NaFeS2 (space group R3) | DFT-r2SCAN | cell volume V (hexagonal axes): 950.0 Å³ | number of formula units Z: 9
TaZrC (space group No. 156) | DFT-PBE | unit cell volume (Z = 5): 231.0 Å³
HfPdPtAl (space group No. 216) | DFT-PBEsol | unit cell volume (Z = 4): 258.3 Å³
CdSnAsSb (space group Cc) | optB88-vdW | unit-cell volume: 531.8 Å³ | number of formula units Z: 4
LaC8 (space group No. 191) | DFT-HSE06 | cell volume V: 100.4 Å³ | number of atoms in the cell: 9 | volume per atom: 11.16 Å³
RhAs2 (space group No. 14) | r²SCAN+rVV10 | unit cell volume: 207.6 Å³ | number of formula units Z: 4
ordered Hf0.25Zr0.75Ga (space group No. 8) | SG4 | unit cell volume (16 atoms): 298.4 Å³
Am2O2I (space group No. 12) | DFT-r2SCAN | unit cell volume (Z = 4): 451.0 Å³
K2CuAs (space group No. 63) | DFT-PBE | volume of the conventional unit cell (16 atoms): 461.1 Å³ | volume per atom: 28.82 Å³
CaPd4 (space group No. 74) | DFT-r2SCAN | unit cell volume (Z = 4): 339.2 Å³
GdBiO3 (space group No. 148) | DFT-r2SCAN | unit-cell volume (hexagonal axes, Z = 6): 476.7 Å³ | volume per atom: 15.89 Å³
NiAlGa (space group No. 38) | PET-OMat-S (machine-learned potential) | unit-cell volume (Z = 4): 183.0 Å³ | volume per atom: 15.25 Å³
ordered Cs1.5Rb0.5NaP (space group No. 156) | PET-OMAD-S (machine-learned potential) | unit-cell volume (8 atoms): 285.7 Å³ | volume per atom: 35.71 Å³
Hf2ZrTiN4 (space group No. 119) | DFT-PBEsol | volume of the unit cell: 177.1 Å³ | number of formula units Z: 2
Sc2InC (space group R-3m) | DFT-r2SCAN | unit-cell volume (hexagonal axes): 222.3 Å³ | number of formula units Z: 3
RbBaGdH6 (space group No. 9) | DFT-r2SCAN | cell volume V (Z = 4): 571.7 Å³
Cu2PdSn (space group No. 216) | DFT-r2SCAN | conventional cell volume: 237.8 Å³ | number of formula units Z: 4 | volume per atom: 14.86 Å³
ZrNbMnFe (space group No. 216) | DFT-PBEsol | volume of the conventional unit cell: 232.7 Å³ | number of atoms in the cell: 16
Mo4Au3O12 (space group Im-3) | PET-OMat-S (machine-learned potential) | volume of the unit cell: 477.0 Å³ | number of atoms in the cell: 38
Cu2Zn3Ga3 (space group R32) | SG4 | unit cell volume (hexagonal axes): 341.5 Å³ | number of formula units Z: 3
Au4Ag4Sn (space group I4/mmm) | DFT-r2SCAN | unit cell volume: 324.7 Å³ | number of formula units Z: 2 | volume per atom: 18.04 Å³
Sc6BiSb2S3 (space group C2/m) | DFT-HSE06 | conventional cell volume (24 atoms): 510.7 Å³
δ-WN | DFT-PBE | conventional cell volume (Z = 1): 20.75 Å³
LuNiAs (space group No. 194) | DFT-r2SCAN | cell volume: 205.4 Å³ | number of formula units Z: 4
CoAl6Ge2 (space group P-62c) | DFT-PBEsol | unit cell volume: 286.3 Å³ | number of atoms in the cell: 18
ordered Pd2In0.5Ga2.5 (space group No. 8) | DFT-r2SCAN | volume of the unit cell: 336.9 Å³ | number of atoms in the cell: 20
CuCdIn4 (space group No. 124) | DFT-r2SCAN | unit cell volume: 266.4 Å³ | number of atoms in the cell: 12 | volume per atom: 22.20 Å³
rammelsbergite (NiAs2) | DFT-r2SCAN | cell volume V: 97.56 Å³ | number of formula units Z: 2
Na9O2Br3 (space group P-3m1) | DFT-r2SCAN | unit cell volume (14 atoms): 305.5 Å³
rock-salt InP (space group No. 225) | HSEsol | unit cell volume (8 atoms): 160.3 Å³ | volume per atom: 20.04 Å³
Cu2AuGeS4 (space group I-42m) | DFT-r2SCAN | unit-cell volume: 306.4 Å³ | number of formula units Z: 2 | volume per atom: 19.15 Å³
CrMn2Co (space group Fm-3m) | MS-PBEl (remark: doubtful) | unit-cell volume (16 atoms): 196.6 Å³